Calculated properties

At the MACE-MPA-0+D3(BJ) (machine-learned potential) level, cubic Rb$_2$SnBr$_6$ shows a unit cell volume (36 atoms) of 1214 Å³.
According to PBE+U, wurtzite MgO has a volume of the unit cell of 48.77 Å³ and a number of formula units Z of 2.
At the DFT (PBE) level, B1 V1 W1 (Cmcm) shows a volume of the unit cell of 138.1 Å³ and a number of formula units Z of 4.
According to HSEsol, Mg3Zn8AlTe12 (P1) has a volume of the conventional unit cell (48 atoms) of 1409 Å³ and a volume per atom of 29.36 Å³.
At the DFT (PBEsol) level, ordered Hg$_{0.75}$Zn$_{0.25}$S (Amm2) shows a unit cell volume (16 atoms) of 381.2 Å³.
At the PET-OMAD-S (machine-learned potential) level, Ga5 Ti1 V1 (Pmc2$_1$) shows a unit cell volume (14 atoms) of 216.0 Å³.
At the r2SCAN meta-GGA level, Lu2 Mg1 Ni9 (R3m) shows a cell volume V (hexagonal axes) of 475.7 Å³ and a number of formula units Z of 3.
At the SevenNet-0 (machine-learned potential) level, Hf1 N2 O1 Si1 (Cm) shows a volume of the unit cell (Z = 4) of 286.5 Å³.
According to DFT (PBE), Ga1 O9 Sc10 (R$\bar{3}$m) has a unit-cell volume (hexagonal axes) of 721.2 Å³ and a number of formula units Z of 3.
At the revTPSS level, tetragonal BaWO$_4$ shows a unit-cell volume of 405.8 Å³, a number of atoms in the cell of 24 and a volume per atom of 16.91 Å³.
According to MACE-MPA-0 (machine-learned potential), Ba2Sn (Pnma) has a volume of the unit cell of 521.2 Å³ and a number of formula units Z of 4.
According to PET-MAD-S 1.6 (machine-learned potential), MgSc2S4 (Fd-3m) has a unit cell volume of 1212 Å³ and a number of atoms in the cell of 56.